Task: estimate the r²SCAN result for the Mo3Si/InGaP2(001) interface.
Answer: interfacial energy 0.78 J/m²

Task: estimate the r²SCAN result for the CoAl/AlGaAs2(001) interface.
Answer: interfacial energy 1.12 J/m²

Task: estimate the r²SCAN result for the Pt5Ga3/BAs(001) interface.
Answer: interfacial energy 0.55 J/m²

Task: estimate the r²SCAN result for the TaPt2/InAlP2(110) interface.
Answer: interfacial energy 0.79 J/m²

Q: What does r²SCAN give for the Cr3Si/InAlAs2(001) interface?
A: The interfacial energy is 1.98 J/m².

Task: estimate the r²SCAN result for the Mo/Ga2AsP(110) interface.
Answer: interfacial energy 1.17 J/m²

Q: What does r²SCAN give for CaSi on ZnS(110)?
A: The interfacial energy is -1.01 J/m².

Q: What does r²SCAN give for the V3Pd/AlGaN2(10-10) interface?
A: The interfacial energy is -0.57 J/m².

Task: estimate the r²SCAN result for the ZrH/GaN(0001) interface.
Answer: interfacial energy -0.74 J/m²

Q: What does r²SCAN give for the In/GaSb(110) interface?
A: The interfacial energy is 0.21 J/m².

Q: What does r²SCAN give for the VRh3/AlN(0001) interface?
A: The interfacial energy is 2.37 J/m².

Q: What does r²SCAN give for the TiZn3/SiGe(110) interface?
A: The interfacial energy is 0.53 J/m².